{"compound": "GaInS₃", "space_group": "#36", "method": "r2SCAN+D3(BJ)", "maximum first-shell Ga–neighbour separation r_max [angstrom]": 2.329}